Computed values

Calculations on Y4ZrAl5 (P4/mmm) with r2SCAN yield a spontaneous magnetization of 0.034 T and a spin polarization of the density of states at the Fermi level of -28 %. Calculations on monoclinic Ti₅Zn₂ (C2/m, no. 12) with r2SCAN yield a spontaneous magnetization of 0.048 T and a spin polarization of the density of states at the Fermi level of -3 %. With r2SCAN, we obtain for orthorhombic V₁₂CrAl₃ (Pmmm, no. 47) a spontaneous magnetization of 0.22 T and a spin polarization of the density of states at the Fermi level of -10 %. Calculations on monoclinic VNi₂Pd₆ (C2/m, no. 12) with r2SCAN yield a spontaneous magnetization of 0.064 T and a spin polarization of the density of states at the Fermi level of -66 %. With r2SCAN+U, we obtain for rhombohedral SrMnF₆ (R-3m, no. 166) a spontaneous magnetization of 0.35 T. With r2SCAN+rVV10, we obtain for monoclinic CsCu₂OsCl₈ (C2/m, no. 12) a spontaneous magnetization of 0.11 T and a spin polarization of the density of states at the Fermi level of -100 %. With r2SCAN, we obtain for monoclinic Ba₂YZrO₆ (C2/m, no. 12) a spontaneous magnetization of 0.073 T and a spin polarization of the density of states at the Fermi level of -100 %. With r2SCAN, we obtain for tetragonal Ti₂MnRh₃ (P4/mmm, no. 123) a spontaneous magnetization of 0.66 T and a spin polarization of the density of states at the Fermi level of 1 %. Calculations on monoclinic VMnNi₄ (C2/m, no. 12) with r2SCAN yield a spontaneous magnetization of 0.44 T and a spin polarization of the density of states at the Fermi level of -13 %. Calculations on monoclinic Cs₅Ce₂F₁₂ (C2/m, no. 12) with r2SCAN+U yield a spontaneous magnetization of 0.028 T and a spin polarization of the density of states at the Fermi level of 100 %. Calculations on monoclinic Sc₄Si₂C (C2/m, no. 12) with r2SCAN yield a spontaneous magnetization of 0.19 T and a spin polarization of the density of states at the Fermi level of 33 %. With r2SCAN, we obtain for cubic EuRh₂ (Fd-3m, no. 227) a spontaneous magnetization of 1.33 T and a spin polarization of the density of states at the Fermi level of 72 %. Calculations on monoclinic Ca₂MnGeO₆ (P2₁/c, no. 14) with r2SCAN+U yield a spontaneous magnetization of 0.34 T. With r2SCAN, we obtain for CaTc2F11 (I4/mcm) a spontaneous magnetization of 0.29 T and a spin polarization of the density of states at the Fermi level of 100 %. With r2SCAN, we obtain for tetragonal La₂AgGa (P4/mmm, no. 123) a spontaneous magnetization of 0.052 T and a spin polarization of the density of states at the Fermi level of 26 %. Calculations on orthorhombic Eu₂BiVO₆ (Cmc2₁, no. 36) with r2SCAN yield a spontaneous magnetization of 1.04 T.